DFT results

According to DFT-r2SCAN, Hf3Ti2Si3 in P63/mcm has a unit cell volume of 271.0 Å³, a number of atoms in the cell of 16 and a volume per atom of 16.94 Å³. According to DFT-PBEsol, TiVN in P4/nmm has a unit cell volume of 64.75 Å³ and a number of formula units Z of 2. According to N12, AlGa2N2P in Imm2, #44 (remark: doubtful: the cell isn't fully relaxed) has a unit cell volume (12 atoms) of 160.8 Å³ and a volume per atom of 13.40 Å³. According to DFT-r2SCAN, Co2Zn in P4_32_12, #96 has a unit cell volume of 711.6 Å³ and a number of formula units Z of 20. According to DFT-r2SCAN, LiF2H in R-3m has a unit cell volume (hexagonal axes, Z = 3) of 98.07 Å³. According to DFT-r2SCAN, GaMnNi2 in I4/mmm, #139 has a unit cell volume (8 atoms) of 95.92 Å³. At the r²SCAN+rVV10 level, Sn2Te in Cmcm, #63 shows a unit cell volume (12 atoms) of 434.0 Å³ and a volume per atom of 36.16 Å³. At the DFT-r2SCAN level, Hf12Mo4N24Sc7Zr in C2, #5 shows a unit cell volume (Z = 2) of 1081 Å³.